First-principles data

Sc-Ni-Cu compound ScNiCu in Imma by r2SCAN meta-GGA -> crystal density 6.60 g/cm^3, formation energy ΔE_cp relative to the most competing phases 14 meV per atom, atomization energy per atom 4.54 eV atom⁻¹, D(E_F) 0.54 per eV per atom
K8MnGa4Al3O16(OH)4 in P1 by r2SCAN meta-GGA -> crystal density 2.93 g/cm^3, formation energy ΔE_cp relative to the most competing phases 33 meV per atom, atomization energy per atom 4.48 eV atom⁻¹
CsFeMoO5 in Pna21 by r2SCAN meta-GGA -> crystal density 4.35 g/cm^3, formation energy ΔE_cp relative to the most competing phases 60 meV per atom, atomization energy per atom 5.16 eV atom⁻¹
praseodymium beryllium nitride PrBeN in Cmcm by r2SCAN meta-GGA -> crystal density 5.75 g/cm^3, formation energy ΔE_cp relative to the most competing phases -4 meV per atom, D(E_F) 0.27 per eV per atom
Ni2FeSbO6 in R3 by r²SCAN+U -> crystal density 6.20 g/cm^3, formation energy ΔE_cp relative to the most competing phases 21 meV per atom
a-Si0.55Al0.45O0.91N0.58 by r²SCAN+rVV10 (remark: a learned potential made the glass) -> mass per unit volume 2.925 g/cm^3, Young's modulus (Y) 167.137 GPa, average cation coordination 4.160, avg. bond length 1.759 Å, ΔE_form -2.256 eV atom⁻¹
Co5Si in P-3m1 by r2SCAN meta-GGA -> crystal density 8.22 g/cm^3, formation energy ΔE_cp relative to the most competing phases 21 meV per atom, atomization energy per atom 4.86 eV atom⁻¹, D(E_F) 0.83 per eV per atom
Nb3SiO6F6 in Im-3m by r2SCAN meta-GGA -> crystal density 3.77 g/cm^3, formation energy ΔE_cp relative to the most competing phases 196 meV per atom, atomization energy per atom 5.86 eV atom⁻¹, D(E_F) 0.24 per eV per atom